Calculated properties

r2SCAN, with independent particles predicts that Gd2O2Te (space group I4/mmm) (gap: own, wavelength: 248, period: 100, width: 30, height: 150) has a Re(ñ) of the film at 248 nm of 2.78 and an extinction coefficient k of the film at 248 nm of 1.48.
r2SCAN with the gap of HSE06, with independent particles gives Ba5 Bi3 La19 S29 (space group P1, #1) (gap: HSE06, wavelength: 248, period: 100, width: 30, height: 150) a Re(ñ) of the film at 248 nm of 2.72 and an extinction coefficient k of the film at 248 nm of 1.66.